Computed values

DFT (r2SCAN) predicts that K6MgCl8 (Fm-3m) has a total magnetic moment of 0.00 μB per formula unit.

PBEsol+U+SOC predicts that CuDyGe2Ni (I-4m2) (remark: another spin order may be lower) has a magnetic moment of 5.01 μB per formula unit.

r2SCAN+U predicts that FeMnO6Y2 (P21/c) has a magnetic moment of 0.00 μB/formula unit.

r2SCAN+rVV10 predicts that TlAlCrF7 (P-1) (remark: the magnetic order is undecided) has a total magnetic moment per formula unit of 3.0 Bohr magnetons.

TM gives CrGa4Ti4W (P4/m) (remark: another spin order may be lower) a total magnetic moment of 2.40 μB/formula unit.

r2SCAN+rVV10 gives Ga2La3Ni4 (C2/m) a net magnetic moment of 0.00 μB/formula unit.

DFT (PBEsol) gives ScPt2Ni (P4/mmm) a total spin moment of 0.44 μB/formula unit.

DFT (r2SCAN) predicts that antiperovskite CCo3Sn (Pm-3m) has a total magnetic moment of 2.89 μB per formula unit.

DFT (r2SCAN) predicts that Co2K3Ni4Te6 (Immm) (remark: the magnetic order is undecided) has a magnetic moment of 0.00 μB per formula unit.

DFT (r2SCAN) predicts that Ca2F6Mn (Cmce) has a magnetic moment of 0.00 μB per formula unit.

r2SCAN+U gives Cs2F6U (P-3m1) a magnetic moment of 2.00 μB/formula unit.

DFT (PBE) gives CoLaP3 (C2/m) (remark: another spin order may be lower) a net magnetic moment of 0.57 μB/formula unit.